DFT results

Within HSE06 with spin–orbit coupling, mobile electrons in BaSr2O3 (Immm) is found to have a max. power factor/τ (T = 300 K) of 10 ×10¹⁰ W/(m K² s), a max. power factor/τ (T = 600 K) of 29 ×10¹⁰ W/(m K² s) and a max. power factor/τ (T = 900 K) of 50 ×10¹⁰ W/(m K² s). P-type transport in LiBa4CuO4(CO3)2 (I-42m) was studied in HSE06 with spin–orbit coupling, where its max. power factor/τ (T = 300 K) equals 8.0 ×10¹⁰ W/(m K² s), its max. power factor/τ (T = 600 K) equals 14 ×10¹⁰ W/(m K² s) and its max. power factor/τ (T = 900 K) equals 21 ×10¹⁰ W/(m K² s). Within r²SCAN with spin–orbit coupling, p-type transport in Ba3Mg2Cu2P4 (P-3m1) (remark: The undoped crystal's own electrons and holes change the coefficient by 10 μV/K or more up to 10¹⁸ per cm³ at 300 K, up to 10¹⁹ at 600 K and up to 10²⁰ at 900 K, and the second set's often at heavier doping and lower temperature too. Those values hang on the gap, and on giving electrons and holes the same relaxation time. r2SCAN usually makes a gap too narrow. HSE06 gives these bands a gap of 0.72 eV) is found to have a max. power factor/τ (T = 300 K) of 6.0 ×10¹⁰ W/(m K² s), a max. power factor/τ (T = 600 K) of 13 ×10¹⁰ W/(m K² s) and a max. power factor/τ (T = 900 K) of 23 ×10¹⁰ W/(m K² s). Mobile electrons in 4M-YSeF was studied in HSE06 with spin–orbit coupling, where its max. power factor/τ (T = 300 K) equals 11 ×10¹⁰ W/(m K² s), its max. power factor/τ (T = 600 K) equals 23 ×10¹⁰ W/(m K² s) and its max. power factor/τ (T = 900 K) equals 30 ×10¹⁰ W/(m K² s). Mobile electrons in Ba8PtSi2O14 (C2/m) was studied in r²SCAN with spin–orbit coupling, where its max. power factor/τ (T = 300 K) equals 7.9 ×10¹⁰ W/(m K² s), its max. power factor/τ (T = 600 K) equals 7.6 ×10¹⁰ W/(m K² s) and its max. power factor/τ (T = 900 K) equals 6.2 ×10¹⁰ W/(m K² s). Within HSE06 with spin–orbit coupling, mobile electrons in breyite (CaSiO3) is found to have a max. power factor/τ (T = 300 K) of 2.9 ×10¹⁰ W/(m K² s), a max. power factor/τ (T = 600 K) of 7.9 ×10¹⁰ W/(m K² s) and a max. power factor/τ (T = 900 K) of 14 ×10¹⁰ W/(m K² s). Mobile electrons in Ba2Hf3O8 (C2/m) was studied in HSE06 with spin–orbit coupling, where its max. power factor/τ (T = 300 K) equals 8.2 ×10¹⁰ W/(m K² s), its max. power factor/τ (T = 600 K) equals 23 ×10¹⁰ W/(m K² s) and its max. power factor/τ (T = 900 K) equals 38 ×10¹⁰ W/(m K² s). Within HSE06 with spin–orbit coupling, mobile electrons in ABW-type CsAlSiO4 is found to have a max. power factor/τ (T = 300 K) of 2.7 ×10¹⁰ W/(m K² s), a max. power factor/τ (T = 600 K) of 7.5 ×10¹⁰ W/(m K² s) and a max. power factor/τ (T = 900 K) of 14 ×10¹⁰ W/(m K² s). Electrons in MgB2C2 (Pnnm) was studied in HSE06 with spin–orbit coupling, where its max. power factor/τ (T = 300 K) equals 20 ×10¹⁰ W/(m K² s), its max. power factor/τ (T = 600 K) equals 74 ×10¹⁰ W/(m K² s) and its max. power factor/τ (T = 900 K) equals 130 ×10¹⁰ W/(m K² s). Mobile electrons in BaZr2O5 (C2/m) was studied in HSE06 with spin–orbit coupling, where its max. power factor/τ (T = 300 K) equals 4.6 ×10¹⁰ W/(m K² s), its max. power factor/τ (T = 600 K) equals 10 ×10¹⁰ W/(m K² s) and its max. power factor/τ (T = 900 K) equals 15 ×10¹⁰ W/(m K² s). Electrons in Ba3MgGe2 (Ibam) was studied in HSE06 with spin–orbit coupling, where its max. power factor/τ (T = 300 K) equals 10 ×10¹⁰ W/(m K² s), its max. power factor/τ (T = 600 K) equals 25 ×10¹⁰ W/(m K² s) and its max. power factor/τ (T = 900 K) equals 37 ×10¹⁰ W/(m K² s). Within r²SCAN with spin–orbit coupling, holes in AgSc(SO4)2 (C2/m) (remark: The holes are so heavy that they may hop rather than move in bands, which the calculation assumes) is found to have a max. power factor/τ (T = 300 K) of 10 ×10¹⁰ W/(m K² s), a max. power factor/τ (T = 600 K) of 8.5 ×10¹⁰ W/(m K² s) and a max. power factor/τ (T = 900 K) of 6.6 ×10¹⁰ W/(m K² s). Within HSE06 with spin–orbit coupling, mobile electrons in Pd2P2O7 (C2/c) is found to have a max. power factor/τ (T = 300 K) of 10 ×10¹⁰ W/(m K² s), a max. power factor/τ (T = 600 K) of 22 ×10¹⁰ W/(m K² s) and a max. power factor/τ (T = 900 K) of 28 ×10¹⁰ W/(m K² s). Electrons in Sr2MgAsP (Cmc21) was studied in r²SCAN with spin–orbit coupling, where its max. power factor/τ (T = 300 K) equals 6.0 ×10¹⁰ W/(m K² s), its max. power factor/τ (T = 600 K) equals 19 ×10¹⁰ W/(m K² s) and its max. power factor/τ (T = 900 K) equals 35 ×10¹⁰ W/(m K² s). Holes in ZnTa2O6 (Imm2) was studied in HSE06 with spin–orbit coupling, where its max. power factor/τ (T = 300 K) equals 11 ×10¹⁰ W/(m K² s), its max. power factor/τ (T = 600 K) equals 28 ×10¹⁰ W/(m K² s) and its max. power factor/τ (T = 900 K) equals 45 ×10¹⁰ W/(m K² s). Electrons in GaAl2P3 (Cc) was studied in r²SCAN with spin–orbit coupling, where its max. power factor/τ (T = 300 K) equals 9.5 ×10¹⁰ W/(m K² s), its max. power factor/τ (T = 600 K) equals 28 ×10¹⁰ W/(m K² s) and its max. power factor/τ (T = 900 K) equals 52 ×10¹⁰ W/(m K² s).